Calculated properties

BaAuP in I-4m2, on the lattice of SrAuP
functional: DFT-r2SCAN
N(E) within ~0.2 eV of E_F: 0.099 states/eV per atom
polycrystalline shear modulus in the Voigt-Reuss-Hill approximation: 42.32 GPa
Young's modulus (Voigt–Reuss–Hill average): 111.2 GPa
elastic stiffness coefficient c11: 154.1 GPa
elastic stiffness coefficient c12: 76.30 GPa
elastic stiffness coefficient c13: 65.01 GPa

InBiO2 in #194
functional: DFT-PBEsol
N(E) within ~0.2 eV of E_F: 0.144 states/eV per atom

Ir3Co4 in #160, uniaxially strained by +2% along [1-100]
functional: DFT-PBEsol
N(E) within ~0.2 eV of E_F: 1.199 states/eV per atom
DOS spin polarization near E_F: -28.64 %
maximum atom-resolved spin moment: 1.784 μB
total energy per atom referenced to zero strain: 7.001 meV atom⁻¹
uniaxial normal stress (compression negative): 8.992 GPa

Y2GeC in #166
functional: LDA (VWN)
N(E) within ~0.2 eV of E_F: 0.345 states/eV per atom
mean magnitude of the group velocity on the Fermi surface: 5.227 10⁵ m/s

Cu3Si in Pmmm
functional: DFT-HSE06
N(E) within ~0.2 eV of E_F: 0.260 states/eV per atom
mean magnitude of the group velocity on the Fermi surface: 9.207 10⁵ m/s

InSn2Sb in #122, (110) slab, 9.3 Å slab
functional: DFT (LDA)
N(E) within ~0.2 eV of E_F: 0.242 states/eV per atom

V3Cr5 in #123, (110) slab, 10.1 Å slab
functional: DFT-r2SCAN
N(E) within ~0.2 eV of E_F: 0.851 states/eV per atom

BaFe2SnO6 in P4/mmm
functional: MS-PBEl
remark: doubtful
N(E) within ~0.2 eV of E_F: 0.307 states/eV per atom

Mn3Fe3Ga2 in Pmmm
functional: r²SCAN-L
N(E) within ~0.2 eV of E_F: 0.760 states/eV per atom
DOS spin polarization near E_F: 4.10 %
maximum atom-resolved spin moment: 2.280 μB

LuSnO in P4/nmm, on the lattice of GdSnO
functional: optB86b-vdW+U
N(E) within ~0.2 eV of E_F: 0.195 states/eV per atom

BaO4 in #10
functional: r²SCAN+rVV10
N(E) within ~0.2 eV of E_F: 0.647 states/eV per atom

TaCu5 in #189
functional: WC
N(E) within ~0.2 eV of E_F: 0.430 states/eV per atom

VAu2 in #191
functional: OFR2
remark: not the ground state; doubtful
N(E) within ~0.2 eV of E_F: 0.634 states/eV per atom
mean magnitude of the group velocity on the Fermi surface: 3.299 10⁵ m/s

VO2 in #12, cell parameters taken from MnO2
functional: DFT-r2SCAN
N(E) within ~0.2 eV of E_F: 0.364 states/eV per atom
DOS spin polarization near E_F: 100 %
maximum atom-resolved spin moment: 1.148 μB

PbCuPt2O6 in Cmmm
functional: LAK
N(E) within ~0.2 eV of E_F: 0.603 states/eV per atom
maximum atom-resolved spin moment: 0.000 μB

SrPdGa3 in #107
functional: r²SCAN-L
N(E) within ~0.2 eV of E_F: 0.413 states/eV per atom

TiCoPtCu in #216
functional: DFT-r2SCAN
N(E) within ~0.2 eV of E_F: 0.388 states/eV per atom
mean magnitude of the group velocity on the Fermi surface: 3.365 10⁵ m/s

MnGa2Al6 in P-62m, -2% uniaxial strain along [0001]
functional: BLYP
N(E) within ~0.2 eV of E_F: 0.297 states/eV per atom

MgAu2Sn in P4/mmm
functional: DFT (LDA)
N(E) within ~0.2 eV of E_F: 0.311 states/eV per atom

Sr2Ru4Si3Ge in #38, at p = 2.5 GPa
functional: DFT-PBEsol
N(E) within ~0.2 eV of E_F: 0.395 states/eV per atom

TaPt2SSe5 in #156, +1.6% biaxial strain parallel to (0001), zero out-of-plane strain
functional: TM
N(E) within ~0.2 eV of E_F: 0.269 states/eV per atom

W5Ta in #123, (001) biaxial strain, ε = +2%
functional: WC
N(E) within ~0.2 eV of E_F: 0.397 states/eV per atom

CrRh8 in #139, (110) slab, 11.3 Å slab
functional: mBEEF
N(E) within ~0.2 eV of E_F: 1.162 states/eV per atom

Mg2Rh in #15
functional: mBEEF
N(E) within ~0.2 eV of E_F: 0.434 states/eV per atom

Sr2AgAl in P21/m, (010) surface, 9.3 Å film
functional: DFT-PBEsol
N(E) within ~0.2 eV of E_F: 0.834 states/eV per atom

Ti3Pt in Pm-3n, -1% biaxial strain in the (111) plane
functional: MS-B86bl
N(E) within ~0.2 eV of E_F: 1.186 states/eV per atom
total energy per atom referenced to zero strain: 2.799 meV atom⁻¹
half-trace of the in-plane stress tensor (compression negative): -2.462 GPa

TiTaFePt in F-43m
functional: DFT-PBEsol
N(E) within ~0.2 eV of E_F: 1.180 states/eV per atom
mean magnitude of the group velocity on the Fermi surface: 3.143 10⁵ m/s
DOS spin polarization near E_F: 0.43 %
maximum atom-resolved spin moment: 1.607 μB

InGa3BAs5 in #160, cell parameters taken from InGa3BP5
functional: optPBE-vdW
N(E) within ~0.2 eV of E_F: 0.029 states/eV per atom

ZrNb4 in #12
functional: DFT (LDA)
N(E) within ~0.2 eV of E_F: 1.599 states/eV per atom

Ge2MnReO6 in #225
functional: DFT-r2SCAN
remark: doubtful
N(E) within ~0.2 eV of E_F: 0.338 states/eV per atom
DOS spin polarization near E_F: -14.28 %
maximum atom-resolved spin moment: 3.390 μB

Pd2AgSn in #123
functional: DFT-HSE06
N(E) within ~0.2 eV of E_F: 0.331 states/eV per atom

Ti3Co5Al2 in #123, (001) biaxial strain, ε = +1.2%
functional: LDA+SOC
N(E) within ~0.2 eV of E_F: 0.994 states/eV per atom
maximum atom-resolved spin moment: 0.003 μB